With r²SCAN+U, we obtain for Yb2CoFeO6 (ytterbium cobalt iron oxide) [C2/m, no. 12] a Co–O nearest-neighbor distance of 1.89 Å, a Fe–O nearest-neighbor distance of 1.98 Å and an Yb–O nearest-neighbor distance of 2.20 Å.
Calculations on trimeric TcOF4 with r²SCAN+rVV10 yield an electron occupation of the 4d subshell per technetium atom of 4.2, a barycentre of the filled part of the Tc 4d band referenced to the valence band edge Ev of -5.72 eV, an electron occupation of the 2p subshell per oxygen atom of 4.2, a barycentre of the filled part of the O 2p band referenced to the valence band edge Ev of -4.54 eV, an electron occupation of the 2p subshell per fluorine atom of 5.5 and a barycentre of the filled part of the F 2p band referenced to the valence band edge Ev of -3.94 eV.
Calculations on CuZn2F6 [P21/c] with DFT-r2SCAN yield an elastic shear modulus of 22.1 GPa, a Young's modulus of elasticity of 59.4 GPa, a negative ratio of transverse to axial strain of 0.35, a calculated density of 4.69 g/cm³, a bulk modulus −V(∂P/∂V) of 56.7 GPa and a universal anisotropy index A^U of 1.4.
Calculations on AcPtI (actinium platinum iodide) [P-3m1, no. 164] with r²SCAN+rVV10 yield an energy above hull (E_hull) of 11 meV atom⁻¹, a cohesive energy Ec of 5.25 eV atom⁻¹, a calculated density of 8.73 g/cm³ and a SOC-corrected formation energy of -1.418 eV atom⁻¹.
With r²SCAN+rVV10, we obtain for amorphous Hf76Al14Si5Zr5 oxynitride with 33% N (remark: a learned potential made the glass) a harmonic specific heat at 100 K of 0.117 J/g·K, a harmonic specific heat at 150 K of 0.174 J/g·K, a harmonic specific heat at 200 K of 0.221 J/g·K, a harmonic specific heat at 250 K of 0.257 J/g·K, a harmonic specific heat at 300 K of 0.284 J/g·K and a harmonic specific heat at 400 K of 0.320 J/g·K.
With r²SCAN+rVV10, we obtain for Rb3Ac2ScTe6 (rubidium actinium scandium telluride) [C2/m, no. 12] an electric field gradient Vzz at Sc of -0.26 ×10²¹ V/m², an electric field gradient asymmetry η at the scandium nucleus of 0.35, a size of the Sc NMR quadrupolar coupling CQ of 1.38 MHz, a position of the highest-frequency peak in the scandium NQR spectrum of 0.293 MHz, an electric field gradient Vzz at Ac of 7.24 ×10²¹ V/m² and an electric field gradient asymmetry η at the actinium nucleus of 0.05.
With DFT-r2SCAN, we obtain for Ba2ZnGa2 [C2/m] an unscreened plasma frequency of 2.29 eV, a square root of the mean-square Fermi velocity of 2.90 ×10⁵ m/s, a ρ·λ of 30.0 ×10⁻¹⁶ Ω m², a minimum plasma frequency of 2.16 eV, a Drude plasma energy (maximum over directions) of 2.51 eV and an electrical resistivity times electron mean free path (ρ·λ) for transport along the best axis of 25.9 ×10⁻¹⁶ Ω m².
With r²SCAN+U and HSE06, we obtain for BaTi2(P2O7)2 [C2/c, no. 15] a total (electronic + ionic) dielectric constant of 9.9.
With DFT-r2SCAN, we obtain for TlSr3RhO6 (thallium strontium rhodium oxide) [R-3c, no. 167] an average Tl Bader charge of 1.33 e, an average Sr Bader charge of 1.60 e, an average Rh Bader charge of 1.26 e and an average O Bader charge of -1.23 e.
With DFT-PBEsol, we obtain for Li2ZnTi3O8 [P213] (-0.8% biaxial strain in the (001) plane) a lowest zone-center optical phonon frequency (negative if imaginary) of 94.95 1/cm, a direction-averaged optical dielectric constant of 5.003 and a directionally averaged long-wavelength refractive index of 2.237.
Calculations on NdHg (100) (Pm-3m) on Mg3P2 (100) (Ia-3) with r²SCAN+rVV10 yield a closest atomic contact across the interface of 2.75 Å and an interfacial dipole of -0.700 eV.
Calculations on the Ca-Pt-Al-Sn compound CaPt2AlSn [P4/nmm, no. 129] with DFT-r2SCAN yield a C11 of 114 GPa, a C12 of 77.3 GPa, a C13 of 107 GPa, a C33 of 161 GPa, a C44 of 36.2 GPa and a C66 of 9.6 GPa.
With DFT-r2SCAN, we obtain for La5Ir2Ge (lanthanum iridium germanide) [I4/mcm, no. 140] a N(EF) with SOC of 0.85 per eV per atom.
With DFT-r2SCAN, we obtain for Ag2BeGeSe4 [I-4] a largest longitudinal component of the piezoelectric stress tensor in any direction of 0.24 C m⁻², an abs(dh) of 0.0 pC/N, a largest electromechanical coupling k_t² of 0.6 %, a maximum e31,f of a clamped film of 0.36 C m⁻² and a maximum harvesting FOM (e31,f)²/(ε_0ε_r) of 1.3 GPa.
Calculations on a sheet of BiSbTe3 [Pmn21] (1 layer) with rVV10 yield a cleavage energy of 0.40 J m-2.
Calculations on C16H16Cl2N4O6 [P-1, no. 2] with r²SCAN+rVV10 yield an elastic shear modulus of 6.2 GPa, a Young's modulus of elasticity of 16.4 GPa, a negative ratio of transverse to axial strain of 0.33, a calculated density of 1.58 g/cm³, a bulk modulus −V(∂P/∂V) of 14.2 GPa and a universal anisotropy index A^U of 3.5.